Simulation summary

| Crystal | Symmetry | Theory | Result | measured |
|---|---|---|---|---|
| CoB | Pnma | r²SCAN, harmonic | first phonon band gap edge ratio from r2SCAN (upper/lower, 1 when there is no gap) 1.31; vibrational zero-point energy at the r²SCAN level 77.7 meV per atom; r²SCAN-calculated S_vib at 298 K 29.6 J/(mol K) | standard entropy 30.6 J/(mol K) (298 K) |
| Sr3ZnIn3 intermetallic | C2/m, monoclinic | r2SCAN | energy above the ground-state hull 28 meV per atom; cohesive energy (E_coh) 2.50 eV/atom; DOS at the Fermi level 0.73 per eV per atom; γ_bare 12.04 mJ/(mol K²); theoretical density 4.98 g/cc | - |